Ca2HfO4 (calcium hafnium oxide) (space group C2/m) / DD-RSH-CAM with spin-orbit coupling / calculated excess of the least direct gap over the band gap by DD-RSH-CAM: 0.00 eV
zircon-type scandium vanadate, Mg(Sc) center / HSE06 / transition level above valence band (+1/-1): 1.07 eV / transition level below conduction band (+1/-1): 3.17 eV